According to r²SCAN, SrRh2Ge in R-3m has a volume of the unit cell (hexagonal axes) of 662.8 Å³, a number of formula units Z of 9 and a volume per atom of 18.41 Å³.
According to PBE, Cs3Nb2AsSe11 in Cc has a volume of the unit cell (Z = 4) of 2339 Å³.
According to r²SCAN, Zn2SSe in P63mc has a volume of the unit cell of 169.0 Å³ and a number of atoms in the cell of 8.
According to r2SCAN+D4, RhSn2 in I4/mcm has a volume of the unit cell of 233.8 Å³ and a number of formula units Z of 4.
According to r2SCAN+rVV10, wurtzite cadmium sulfide has a volume of the unit cell (4 atoms) of 100.2 Å³.
According to PBEsol, LiCa2Ni3H9 in P-3m1 has a volume of the unit cell of 118.5 Å³ and a number of atoms in the cell of 15.
According to rev-vdW-DF2, GaAlTe3 in Cm has a volume of the unit cell (10 atoms) of 318.1 Å³ and a volume per atom of 31.81 Å³.
According to BEEF-vdW, ZrSe2Br2 in C2/m has a volume of the unit cell of 612.6 Å³, a number of formula units Z of 4 and a volume per atom of 30.63 Å³.
At the r²SCAN level, BiAl2SbO8 in Cmmm shows a volume of the unit cell of 255.8 Å³ and a number of formula units Z of 2.
At the EAM (force field) level, PtPdNi2 in C2/m shows a volume of the unit cell (8 atoms) of 102.7 Å³.
At the PBEsol level, hexagonal lanthanum chloride in P6_3/m shows a volume of the unit cell (Z = 2) of 206.7 Å³.
According to PBE+U, Sr2HfZrO6 in I4/m has a volume of the unit cell (20 atoms) of 282.4 Å³.
At the HSE06 level, Ge2Si3 in C2/c shows a volume of the unit cell of 420.9 Å³ and a number of formula units Z of 4.
According to r²SCAN, copper germanide in P6_3/mmc has a volume of the unit cell of 98.64 Å³ and a number of atoms in the cell of 8.
At the LAK level, Pd2CuBi in P-6m2 shows a volume of the unit cell (4 atoms) of 84.72 Å³.
At the PET-OMat-S (machine-learned potential) level, Pd4GeSi3 in Pm shows a volume of the unit cell (8 atoms) of 123.7 Å³.
According to PBEsol, NiPSiO in Pmc21 has a volume of the unit cell (Z = 2) of 114.1 Å³.
According to PBEsol, NaBa2RhO6 in Fm-3m has a volume of the unit cell (40 atoms) of 548.8 Å³ and a volume per atom of 13.72 Å³.
At the r2SCAN+rVV10 level, GeTa2Te4 in P2_1/c shows a volume of the unit cell (14 atoms) of 370.6 Å³.
At the r²SCAN level, HfZn2As2I2 in P-3m1 shows a volume of the unit cell (7 atoms) of 202.2 Å³.
At the LAK level, HInO2 in Pa-3 shows a volume of the unit cell of 154.9 Å³ and a number of atoms in the cell of 16.
According to r²SCAN, Sc2BN3 in P3m1 has a volume of the unit cell (Z = 2) of 143.1 Å³.
According to PBE+D3, Ga4Te3S in P3m1 has a volume of the unit cell of 230.0 Å³ and a number of formula units Z of 1.
At the PW91 level, zinc-blende SiGe in F-43m shows a volume of the unit cell of 176.4 Å³ and a number of formula units Z of 4.
According to HSE12s, MgErIr4 in F-43m has a volume of the unit cell (Z = 4) of 402.9 Å³.
At the HISS level, V5Ru in Cmmm shows a volume of the unit cell (12 atoms) of 154.1 Å³ and a volume per atom of 12.84 Å³.
According to MACE-MPA-0 (machine-learned potential), CaC2-type barium peroxide has a volume of the unit cell of 104.4 Å³ and a number of formula units Z of 2.
According to PBEsol, RuCo2PdSi8 in P2/m has a volume of the unit cell (Z = 1) of 165.9 Å³ and a volume per atom of 13.82 Å³.
At the PET-OMat-S (machine-learned potential) level, SrSb2 in P2_1/m shows a volume of the unit cell (6 atoms) of 195.1 Å³.
According to r²SCAN, KRh4Sb12 in Im-3 has a volume of the unit cell (34 atoms) of 826.5 Å³.
According to Tersoff (force field), silicon dicarbide in P-3m1 has a volume of the unit cell of 56.31 Å³, a number of atoms in the cell of 6 and a volume per atom of 9.385 Å³.
According to r2SCAN+D4, (C4H14N2)(ClO4)2 in C2/m has a volume of the unit cell (60 atoms) of 552.6 Å³ and a volume per atom of 9.210 Å³.